## K on Si(110)
r2SCAN meta-GGA results
interfacial energy σ: 0.73 J/m²

## Al5Ba5Sn(10-10) slab in P-6m2, a half-occupied layer of Ba termination above Al
r2SCAN meta-GGA results
vacuum work function: 2.2 eV

## body-centered cubic Ta, Y_Ta, 1 in 32
r2SCAN+SOC results
remark: doubtful: it includes the strain energy of another functional's geometry
substitution energy E_sub: 2.0 eV

## Ca3N6PuSm2 in C2/m
r2SCAN meta-GGA results
V/N: 15 A^3/atom

## LiVO2Cl2 in P21
r2SCAN meta-GGA results
energy above hull (E_hull): 33 meV/atom
cohesive energy: 4.50 eV atom⁻¹
D_calc: 2.73 g/cm^3

## monoclinic wolframite-type CuO4W in P2/c
DFT (PBEsol) results
remark: not the ground state
wavenumber of the lowest-lying optical phonon at the Brillouin zone centre (negative if imaginary): 101.1 cm-1

## GeO5Sn3 in P21, mobile electrons
r2SCAN + SOC results
absolute Seebeck coefficient S(T = 300 K) at doping level N = 1e+18 cm⁻³: -532 μV K⁻¹
absolute Seebeck coefficient S(T = 300 K) at doping level N = 1e+19 cm⁻³: -337 μV K⁻¹
absolute Seebeck coefficient S(T = 300 K) at doping level N = 1e+20 cm⁻³: -158 μV K⁻¹
absolute Seebeck coefficient S(T = 300 K) at doping level N = 1e+21 cm⁻³: -52 μV K⁻¹

## Au4Bi in Imma
r2SCAN meta-GGA results
plasma frequency ωp: 4.83 eV
root mean square (RMS) electron velocity on the Fermi surface: 7.84 ×10⁵ m/s
product of resistivity and mean free path: 17.9 ×10⁻¹⁶ Ω m²
minimum unscreened plasma frequency: 3.73 eV
maximum plasma energy ħω_p: 5.30 eV
best-axis ρλ: 14.6 ×10⁻¹⁶ Ω m²

## BO9WY3 in P63
r2SCAN + SOC results
SOC-induced valence-band spin splitting: 0.00 meV
conduction-band spin splitting: 10 meV
SOC-induced spin-splitting parameter α (conduction band): 0.08 eV Å

## Ag5Sb3 in Cmmm
r2SCAN meta-GGA results
DOS at EF: 0.33 per eV per atom

## BaO10U4 in I4/mmm
r2SCAN+U results
magnetization M: 0.4 Bohr magnetons per atom

## SbSc4Se2Te in P2/m
r2SCAN meta-GGA results
DOS(EF) (with SOC): 0.53 per eV per atom